Simulation summary

1. melt-quenched amorphous Si51B13O7H29 (1.870 g/cm3): r²SCAN+rVV10 (remark: a learned potential made the glass) Young's modulus 58.307 GPa, mean coordination 3.878, mean nearest-neighbour bond distance 2.182 Å, formation energy per atom -0.097 eV atom⁻¹, mean normal stress (positive in compression) -0.085 GPa
2. melt-quenched amorphous C95H5 (at.%, 2.745 g/cm3): r²SCAN+rVV10 (remark: a learned potential made the glass) Young's modulus 478 GPa, mean coordination 3.36, mean nearest-neighbour bond distance 1.480 Å, formation energy per atom 0.580 eV atom⁻¹, mean normal stress (positive in compression) 6.5 GPa
3. amorphous C36Si29H26N9 at 1.934 g/cm³: r²SCAN+rVV10 (remark: a learned potential made the glass) Young's modulus 104.365 GPa, mean nearest-neighbour bond distance 1.840 Å, formation energy per atom 0.017 eV atom⁻¹, mean normal stress (positive in compression) -3.143 GPa
4. amorphous Si80N20 at 2.373 g/cm³: r²SCAN+rVV10 (remark: a learned potential made the glass) Young's modulus 128.988 GPa, mean nearest-neighbour bond distance 2.182 Å, formation energy per atom -0.114 eV atom⁻¹, mean normal stress (positive in compression) -2.372 GPa